Computed values

- Ba2CaAl2As4 (space group C2/m), Cr on Al's site: r2SCAN+rVV10 with HSE06 band edges zero-phonon line for hole capture in charge state -1 0.47 eV, lattice relaxation energy for hole capture by the -1 charge state 0.17 eV, avg. phonon energy (h⁺ capture at q = -1) 20 meV, lower-bound estimate of the Huang–Rhys parameter S for hole trapping in charge state -1 8.4, classical hole capture barrier from the configuration coordinate diagram (initial charge -1) 0.13 eV, peak photon energy emitted if hole capture by the -1 charge state is radiative 0.30 eV
- CsGdHgSe3 (space group #63): BLYP enthalpy of formation -1.23 eV per atom
- KNa2CrF6 (space group P21/c): HSE06 hybrid DFT largest sphere-integrated Cr moment magnitude 2.42 μB
- amorphous 76Ta2O5–24Sc2O3 (mol%): r2SCAN+rVV10 (remark: a learned potential made the glass) mass density 7.204 g/cm^3, Young's modulus of elasticity 101 GPa, ⟨CN_cation⟩ 5.91, bond length (mean) 2.011 Å, formation energy -3.18 eV per atom
- C11H12N4O8Zn2 (space group #2): r2SCAN+rVV10 24 component of the elastic stiffness tensor in Voigt notation 12.0 GPa, 25 component of the elastic stiffness tensor in Voigt notation 1.7 GPa, 26 component of the elastic stiffness tensor in Voigt notation 6.0 GPa, 34 component of the elastic stiffness tensor in Voigt notation 9.4 GPa, 35 component of the elastic stiffness tensor in Voigt notation -2.4 GPa, 36 component of the elastic stiffness tensor in Voigt notation -3.3 GPa
- ZrCo8Zn3 (space group #156): r2SCAN meta-GGA V/N 12.6 A^3/atom
- Ba3Mn2V4O14F2 (space group #12), at 600 kelvin: r2SCAN+U a-axis lattice thermal conductivity 0.94 W m-1 K-1, lattice thermal conductivity κl in the b direction 1.4 W m-1 K-1, κL along c 1.0 W m-1 K-1
- LaCu(SO4)2 (space group #164): r2SCAN meta-GGA hole effective mass mh* in the (001) plane 33 m_e
- YWO4 (space group C2): r2SCAN+U hole eff. mass (15° from a) 7.9 m_e, hole effective mass at 15° from the normal to the ab plane 11 m_e, hole mass along the b-axis 16 m_e
- In5Ga4Sn (space group #8): r2SCAN meta-GGA 44 component of the elastic stiffness tensor in Voigt notation 6.4 GPa, 55 component of the elastic stiffness tensor in Voigt notation 13.2 GPa, 66 component of the elastic stiffness tensor in Voigt notation 19.8 GPa, 15 component of the elastic stiffness tensor in Voigt notation -5.7 GPa, 25 component of the elastic stiffness tensor in Voigt notation -6.9 GPa, 35 component of the elastic stiffness tensor in Voigt notation 0.9 GPa
- AgAu4Al (space group #65): r2SCAN meta-GGA free-carrier plasma frequency 6.83 eV, root mean square (RMS) electron velocity on the Fermi surface 10.5 ×10⁵ m/s, λ × ρ0 11.5 ×10⁻¹⁶ Ω m², min. plasma freq. 6.57 eV, maximum Drude plasma frequency 6.98 eV, ρ × λ (best axis) 10.9 ×10⁻¹⁶ Ω m²
- Sc2Pd3Ga5 (space group #36): r2SCAN meta-GGA free-carrier plasma frequency 3.89 eV, root mean square (RMS) electron velocity on the Fermi surface 5.17 ×10⁵ m/s, λ × ρ0 17.6 ×10⁻¹⁶ Ω m², min. plasma freq. 2.13 eV, maximum Drude plasma frequency 5.32 eV, ρ × λ (best axis) 9.73 ×10⁻¹⁶ Ω m²
- Rh2PtSn (space group P4/mmm): r2SCAN meta-GGA softest optical mode frequency at q = 0 (negative if unstable) 109.2 cm-1, ρab (phonon-limited, 300 K) 21.93 μΩ cm, phonon-limited resistivity along the c axis at 300 K 17.00 μΩ cm, λ 0.429, conduction-electron mean free path at 300 K 5.276 nm
- SrV3(BO3)4 (space group P1): PBEsol+U maximum thickness-shear electromechanical coupling coefficient k² 3.3 %, largest thin-film piezoelectric coefficient e31,f 0.89 C/m², maximum energy harvesting figure of merit 5.8 GPa
- tetragonal ZrO2: DD-r2SCANH with spin-orbit coupling calculated Eg 6.39 eV; vs experimental value: band gap 5.8 eV (tetragonal)
- Al(100)/ZrPtGe(001) interface: r2SCAN+rVV10 work of separation per unit area 3.71 J/m², shortest interatomic distance across the interface 2.36 Å, ΔΦ (Al relative to ZrPtGe) -0.460 eV